DFT results

Task: estimate the r²SCAN result for Re3U5C8 [P4/mbm, no. 127].
Answer: formation energy from the elements -0.29 eV per atom

Q: What does r²SCAN give for TiZrAs [I4/mmm, no. 139] (at 10 GPa)?
A: The a is 3.699 Å, the unit cell dimension c is 14.60 Å, the density ρ is 7.117 g/cm³, the average distance from each atom to its closest neighbor is 2.658 Å, the minimum first-shell coordination distance d_min of As is 2.643 Å and the maximum first-shell As–neighbour separation r_max is 2.790 Å.
Experiment gives TiZrAs (La2Sb type, I4/mmm) at ambient pressure a = 3.793, c = 14.802 Å.

Q: What does HSE06 give for Bi10Ca2O17 [P1, no. 1]?
A: The calculated energy band gap is 3.47 eV.

Q: What does r2SCAN+rVV10 give for ullmannite-type PdSbS?
A: The calculated energy band gap is 0.00 eV.

Q: What does r²SCAN give for AlZnAsSe [R3m, no. 160]?
A: The density ρ is 4.49 g/cm³, the energy relative to the most stable decomposition products is 1 meV atom⁻¹ and the cohesive energy per atom is 3.35 eV per atom.

Q: What does HSE06+D3 give for Lu2CCl2 [R-3m] (at 1 GPa)?
A: The relative volume change is -3.015 %.

Task: estimate the PET-MAD-S 1.6 (machine-learned potential) result for neutral hydrogen at an interstitial site (H_i) in Zr2Hf3C5 [I4/mmm, no. 139] (50-atom cell, from the pure elements).
Answer: defect formation energy 0.61 eV

Q: What does r2SCAN+rVV10 give for Ag4Te3Se2 [C2/m]?
A: The volume-normalised absorption cross-section of a small spherical particle in water over 400–700 nm is 16 μm²/μm³ and the volume-normalised absorption cross-section of a small spherical particle in water over 700–1350 nm is 9.2 μm²/μm³.

Task: estimate the HSE06 result for La on Al's site next to interstitial O in α-Al2O3 [R-3c].
Answer: metastable transition level ε(0/-1) measured from the VBM 4.81 eV, metastable transition level ε(0/-1) measured down from the CBM 3.30 eV, metastable transition level ε(-1/-2) measured from the VBM 3.76 eV and metastable transition level ε(-1/-2) measured down from the CBM 4.35 eV

Task: estimate the r2SCAN+rVV10 result for Sc2SrTe4 [Pnma, no. 62] (remark: without LO-TO splitting).
Answer: maximum zone-center phonon frequency (no LO-TO splitting) 252 cm^-1

Q: What does r2SCAN with HSE06 band edges give for a cadmium-on-germanium antisite defect (Cd_Ge) in CdAg2GeS4 [Pmn21, no. 31]?
A: The number of unpaired electrons (q = 0) is 0.00, the number of unpaired electrons (q = -1) is 1 and the number of unpaired electrons (q = -2) is 0.00.

Q: What does r²SCAN give for IrSrAs2 [R-3m, no. 166]?
A: The average net Bader charge per Sr atom is 1.39 e, the average net Bader charge per Ir atom is -0.50 e and the average net Bader charge per As atom is -0.44 e.

Task: estimate the r²SCAN result for NiTaSi [F-43m, no. 216] (+2% biaxial strain in the (001) plane, other dimensions held).
Answer: lowest zone-center optical phonon frequency (negative if imaginary) 216.4 cm^-1

Task: estimate the GGA-PBEsol result for the (011) surface of IrGe [Pnma].
Answer: electron work function 4.73 eV

Q: What does r2SCAN+rVV10 give for amorphous Si0.78Al0.22O0.52N0.92 (remark: a learned potential made the glass; this method failed its lab check; its conductivities tend to be low)?
A: The Allen-Feldman thermal conductivity at 600 K is 1.59 W/m-K.

Q: What does r2SCAN+rVV10 give for CrPSe3 [P21/m]?
A: The formation energy from the elements is -0.45 eV per atom.